First-principles data

| crystal | space group | method | result |
|---|---|---|---|
| orthorhombic LiYb₂YSeS₃ | No. 62 | r2SCAN | cell volume (Z = 4) 703.0 Å³ |
| zinc-blende AlP | F-43m | r²SCAN+D3(BJ) | unit cell volume (Z = 4) 162.7 Å³; volume per atom 20.34 Å³ |
| cubic ordered Hf₀.₇₅Ti₀.₂₅ | No. 221 | PBEsol | cell volume V 81.04 Å³; number of atoms in the cell 4 |
| tetragonal CsBaCl₃ | No. 127 | r2SCAN | cell volume V 402.3 Å³; number of formula units Z 2 |
| orthorhombic YIr₂B₂ | No. 70 | r²SCAN+SOC | cell volume (40 atoms) 581.3 Å³ |
| BAlN2 | R3m | PET-OMat-S (machine-learned potential) | unit cell volume (hexagonal axes, 12 atoms) 100.0 Å³; volume per atom 8.337 Å³ |
| tetragonal Ca₂V₂O₇ | No. 92 | r2SCAN | volume of the conventional unit cell (44 atoms) 600.2 Å³ |
| SnOS | P4/nmm | PET-OMat-S (machine-learned potential) | cell volume V 98.80 Å³; number of formula units Z 2 |